Calculated properties

1. potassium hexaboride (KB6) (Pm-3m): PBEsol cell volume per atom 11 Å³/atom
2. Zn2TeO5 (C2/c): r2SCAN elastic constant C11 197 GPa, elastic constant C12 129 GPa, elastic constant C13 120 GPa, elastic constant C22 200 GPa, elastic constant C23 111 GPa, elastic constant C33 278 GPa
3. GaAs1−xPx (x = 0.5)/Hg0.125Zn0.875S0.6875Se0.3125 heterojunction, coherently strained to (110)-oriented AlP0.875Sb0.125: HSE06 + spin-orbit coupling valence band step from Hg0.125Zn0.875S0.6875Se0.3125 to GaAs0.5P0.5 0.891 eV, calculated band gap of GaAs0.5P0.5 1.997 eV, calculated band gap of Hg0.125Zn0.875S0.6875Se0.3125 2.348 eV
4. TlHg3Se2 (C2/m): r²SCAN+rVV10 E_form -0.2 eV per atom